First-principles data

Task: estimate the r2SCAN with spin–orbit coupling result for valence-band holes in rhombohedral Ba₂BiNbO₆ (space group No. 148).
Answer: maximum PF/τ at 300 K 11 ×10¹⁰ W/(m K² s), maximum PF/τ at 600 K 32 ×10¹⁰ W/(m K² s) and maximum PF/τ at 900 K 56 ×10¹⁰ W/(m K² s)

Task: estimate the r2SCAN meta-GGA result for Ti2Nb4C3Sb3 (space group C2/c).
Answer: plasma energy 3.56 eV, rms band velocity at the Fermi level 4.96 ×10⁵ m/s, ρ0 × λ 20.9 ×10⁻¹⁶ Ω m², ωp,min 3.42 eV, maximum plasma frequency 3.74 eV and resistivity–mean free path product along the best axis 19.4 ×10⁻¹⁶ Ω m²

Task: estimate the DFT (PBEsol) result for tetragonal Zn₅Se₄Te (space group No. 119) (-2% biaxial strain parallel to (100)).
Answer: frequency of the lowest Γ-point optical mode (negative values denote imaginary frequencies) 44.54 cm⁻¹

Q: What does r2SCAN meta-GGA give for tetragonal CrPt₆Al (space group No. 123)?
A: The (ρλ)_max (worst transport axis) is 10.0 ×10⁻¹⁶ Ω m² and the degree of transport spin polarisation is -7 %.

Q: What does r2SCAN meta-GGA give for Ti2CuGa2 (space group P4/mbm)?
A: The ε1 at 633 nm is 2.5 and the ε2 at 633 nm is 24.

Q: What does r2SCAN+rVV10 give for tetragonal Cs₂CuHgBr₆ (space group No. 139)?
A: The shortest Cu–Br bond length is 2.43 Å, the shortest Hg–Br bond length is 2.51 Å and the shortest Cs–Br bond length is 3.86 Å.

Q: What does HSE06 hybrid DFT give for a vacancy of Mo next to a vacancy of S in 2H-MoS2 (space group P63/mmc) (remark: a lower state of v_Mo–v_S(-1) may be missing)?
A: The total magnetisation (charge state -1) is 1 μ_B.

Task: estimate the r2SCAN meta-GGA result for a randomly substituted solid solution of SrWₓMo₁₋ₓO₄ (x = 0.65) (space group No. 88).
Answer: heat of formation -2.85 eV per atom

Task: estimate the DFT-LDA result for orthorhombic IrTl₂BiO₈ (space group No. 65) (remark: doubtful: the smearing may have much effect on the result).
Answer: net magnetization 0.00 μB per atom

Task: estimate the r2SCAN meta-GGA result for the point defect Vac(In)⁰ (site 5 of 6) in trigonal In₂PSb (space group No. 156) (relative to the pure elements, supercell of 36 atoms).
Answer: defect formation enthalpy ΔHf 1.88 eV

Task: estimate the r2SCAN with HSE06 band edges result for the point defect Si(Ga) in orthorhombic CaGa₂S₄ (space group No. 70) (Wyckoff position 32h (0.12, 0.26, 0.75), at the chemical potential limit most favourable to the defect).
Answer: defect formation energy with EF halfway between the VBM and CBM 0.29 eV

Task: estimate the r2SCAN meta-GGA result for the point defect Vac(N)⁰ in tetragonal Ta₂N₃ (space group No. 115) (N-rich).
Answer: defect formation enthalpy ΔHf 2.29 eV